First-principles data

When Pt$_{6}$Fe$_{5}$Ta in Cmmm, orthorhombic is calculated with r²SCAN (remark: metallic, and in good metals electrons carry most of the heat), the ratio of bulk to shear moduli (K/G) is 2.25, the longitudinal wave velocity is 4.74 km/s, the shear wave velocity is 2.51 km/s, the average elastic wave velocity v$_{m}$ is 2.80 km/s, the T$_{Debye}$ is 344 K and the minimum lattice thermal conductivity is 0.92 W m⁻¹ K⁻¹.

When Ba3Cu2Al9 in Immm is calculated with r²SCAN, the unscreened plasma energy of the conduction electrons is 2.87 eV, the lowest principal unscreened plasma frequency is 2.41 eV, the lowest plasmon energy ħω_pl is 11.59 eV, the α$_{s}$ (opaque sample) is 40 %, the visible light transmittance of a 10 nm film is 17 % and the hyperbolic window width is 0.00 eV.

We ran r²SCAN on Ti3Sn11O7 in P21 and found that its net magnetic moment μ is 0.0 Bohr magnetons per atom.

When SmKP$_{4}$O$_{12}$ in C2/c, monoclinic is calculated with r²SCAN shifted to the HSE06 gap, the refractive index n$_{b}$ at 589 nm is 1.60, the refractive index for 589 nm light polarised at an angle of 8° to the a-axis is 1.61 and the n(589 nm) nearly ⊥ ab is 1.63.

We ran r²SCAN on Ni2In-type calcium fluoride in P6$_{3}$/mmc, hexagonal and found that its formation energy relative to the convex hull is 191 meV atom⁻¹, its atomisation energy per atom is 5.33 eV atom⁻¹ and its mass per unit volume is 3.60 g/cc. When CaF2 (Fm-3m) is measured, the cohesive energy is 1548 kJ/mol. When CaF2 (fluorite, Fm-3m) is measured, the density is 3.181 g/cm³ (293 K, X-ray density).

We ran r²SCAN+rVV10 on BaSrAu in P3m1 and found that its cell volume per atom is 45 Å3/atom.

When Cs$_{3}$As$_{2}$Br$_{6}$Cl$_{3}$ in P$\bar{3}$m1, trigonal is calculated with r²SCAN+rVV10, the centre of gravity of the occupied Br 4p states with respect to the top of the valence band is -1.99 eV, the 3p-projected electron count per Cl site in the occupied bands is 5.6 and the centre of gravity of the occupied Cl 3p states with respect to the top of the valence band is -1.96 eV.

When PtS(100) on top of CaZn$_{2}$As$_{2}$(0001) is calculated with r²SCAN+rVV10 with HSE06 band edges, the ΔE$_{v}$ (PtS relative to CaZn$_{2}$As$_{2}$) is -0.526 eV and the ΔE$_{c}$ (PtS relative to CaZn$_{2}$As$_{2}$) is -0.173 eV.

We ran r²SCAN on MoSrF$_{6}$ in C2/m, monoclinic and found that its density of electronic states g(E) within roughly 0.2 eV on either side of the Fermi level is 0.690 states/eV per atom, its spin polarization P close to the Fermi level is 100 % and its highest spin magnetic moment among all atomic sites is 1.732 Bohr magnetons.

When Zn$_{3}$HgAg$_{2}$Tl$_{2}$As$_{4}$Se$_{12}$ in C2, monoclinic (temperature: 300) is calculated with r²SCAN, the κ$_{L}$ along the highest-κ direction at 300 K (r2SCAN, BTE) is 0.29 W m⁻¹ K⁻¹, the average lattice thermal conductivity κ$_{L}$ at 300 K without isotope scattering (Boltzmann transport equation, r2SCAN) is 0.28 W m⁻¹ K⁻¹, the 4ph scattering rate Γ$_{4ph}$ normalised by the total rate for heat-carrying modes at 300 K (BTE with r2SCAN force constants) is 23.4 %, the MFP below which phonons contribute 50% of κ$_{lat}$ at 300 K (r²SCAN, BTE) is 2.0 nm, the a-axis lattice thermal conductivity at 300 K (r2SCAN, phonon BTE) is 0.29 W m⁻¹ K⁻¹ and the lattice thermal conductivity along the b axis at 300 K (BTE, r2SCAN) is 0.28 W m⁻¹ K⁻¹.

We ran r²SCAN on Rh$_{2}$UB$_{2}$C in I4/mmm, tetragonal and found that its cell volume per atom is 12 Å3/atom.

When HfLa$_{3}$Rb$_{3}$Te$_{8}$ in R$\bar{3}$m, rhombohedral is calculated with r²SCAN+rVV10, the main component V$_{zz}$ of the EFG tensor at Rb is -3.21 ×10²¹ V/m², the η$_{Q}$(Rb) is 0.02, the absolute value of the nuclear quadrupole coupling constant of rubidium is 10.3 MHz, the maximum rubidium nuclear quadrupole resonance (NQR) frequency is 5.17 MHz, the main component V$_{zz}$ of the EFG tensor at La is 3.62 ×10²¹ V/m² and the η$_{Q}$(La) is 0.03.

We ran r²SCAN on Sn2OF5 in C2/m and found that its dω_max/dP is 9.4 cm-1/GPa, its mode gamma of the highest-energy phonon is 0.70, its minimum mode Grüneisen parameter γ$_{min}$ (ω ≥ 50 cm-1) is -1.4 and its K is 55 GPa.

When Li$_{2}$Cu$_{2}$O$_{9}$S$_{2}$ in P4$_{2}$, tetragonal is calculated with r²SCAN, the formation energy relative to the convex hull is 3 meV atom⁻¹, the atomisation energy per atom is 4.37 eV atom⁻¹ and the mass per unit volume is 3.31 g/cc.

We ran rVV10 on a Zn-on-Ti substitution ($\mathrm{Zn_{Ti}}$) in 1T-titanium ditelluride (1 in 9) and found that its density of electronic states g(E) within roughly 0.4 eV on either side of the Fermi level is 0.556 states/eV per atom.

We ran r²SCAN+rVV10 with HSE06 band edges on Cl on O's site in C14H11LiO4 in P-1 (site 2i at 0.34 0.28 0.1) and found that its spectral width of the emission at T = 300 K (h⁺ capture, initial q = 0) is 0.70 eV.

We ran r²SCAN on Zn$_{4}$Ca$_{3}$P$_{2}$ in P$\bar{6}$2m, hexagonal and found that its main component V$_{zz}$ of the EFG tensor at Ca is 0.99 ×10²¹ V/m², its η$_{Q}$(Ca) is 0.10, its absolute value of the nuclear quadrupole coupling constant of calcium is 0.978 MHz, its maximum calcium nuclear quadrupole resonance (NQR) frequency is 0.209 MHz, its main component V$_{zz}$ of the EFG tensor at P is -5.62 ×10²¹ V/m² and its η$_{Q}$(P) is 0.00.

When La2PdCuGe4 in Amm2 is calculated with r²SCAN, the avg. Bader vol. (La) is 22.4 Å3, the avg. Bader vol. (Pd) is 20.0 Å3, the avg. Bader vol. (Cu) is 15.0 Å3 and the avg. Bader vol. (Ge) is 21.3 Å3.

When Ag3Au5 in Cmmm is calculated with r²SCAN, the mass per unit volume is 15.61 g/cc, the formation energy with respect to competing phases is 1 meV atom⁻¹, the atomisation energy per atom is 3.28 eV atom⁻¹ and the electronic density of states at the Fermi level N(E$_{F}$) is 0.25 per eV per atom.

We ran r²SCAN on In$_{8}$PtO$_{8}$ in Fm$\bar{3}$m, cubic (at 600 K) and found that its third- to second-order force ratio F$_{3}$/F$_{2}$ in percent at classical thermal displacements is 25, its four-phonon percentage of the total scattering rate of heat-carrying phonons is 9 and its percent of lattice heat conduction due to interband phonon tunneling is 9.

When ilmenite-type zinc metastannate (at 300 K) is calculated with r²SCAN, the cutoff frequency for 50% of the phonon heat transport is 59 cm-1 and the cutoff frequency for 90% of the phonon heat transport is 163 cm-1.

When Gd3Y13O24 in C2 (at 300 K) is calculated with r²SCAN, the κ$_{L}$,a is 10 W m⁻¹ K⁻¹, the lattice thermal conductivity along [010] is 10 W m⁻¹ K⁻¹ and the lattice thermal conductivity κ$_{l}$ in the c direction is 10 W m⁻¹ K⁻¹.

When Ga$_{3}$Ni$_{2}$La in Cmcm, orthorhombic is calculated with r²SCAN, the interband part of Im ε(ω) at a photon energy of 3 eV is 11 and the interband part of Im ε(ω) at a photon energy of 5 eV is 9.7.

We ran r²SCAN+rVV10 on Ia-3 Ho2O3(110) on Fm-3m GeTe(110) and found that its work of separation is 0.81 J m⁻², its minimum interfacial distance is 1.87 Å and its interface dipole (ID) is -1.58 eV.

When orthorhombic tin monosulfide in Pnma, orthorhombic (at 300 K) is calculated with r²SCAN+rVV10, the frequency below which phonons contribute 50% of κ$_{L}$ in 100 nm grains is 58 cm-1 and the frequency below which phonons contribute 90% of κ$_{L}$ in 100 nm grains is 186 cm-1.

We ran r²SCAN on CaPtTeO6 in P-31c and found that its electron effective mass in the ab plane is 2.8 mₑ and its m$_{e}$* along c is 27 mₑ.

When CsGaO2 in C2/m is calculated with mBJ, the directionally averaged hole effective mass (harmonic mean) is 1.051 mₑ.

When Y2RuPd in P4/mmm is calculated with r²SCAN, the DOS at E$_{F}$ is 0.46 per eV per atom.

When RhNiRbCl$_{6}$ in P312, trigonal is calculated with r²SCAN+U+rVV10, the absolute value of the nuclear quadrupole coupling constant of chlorine is 31.5 MHz and the maximum chlorine nuclear quadrupole resonance (NQR) frequency is 17.7 MHz.

We ran r²SCAN on IrNb in Pmma, orthorhombic and found that its avg. Bader vol. (Nb) is 12.7 Å3 and its avg. Bader vol. (Ir) is 19.0 Å3.

We ran r²SCAN on AgAlSeS in Cc and found that its shear elastic modulus is 19.1 GPa, its tensile modulus is 52.0 GPa, its Poisson's ratio (μ) is 0.36, its mass per unit volume is 4.47 g/cc, its bulk modulus is 62.8 GPa and its A^U is 0.72.

We ran r²SCAN on Ga$_{2}$NiCa(1 0 0) in Cmcm, orthorhombic (Ga2NiCa-terminated, with Ga2NiCa beneath) and found that its surface energy per unit area is 1.4 J m⁻².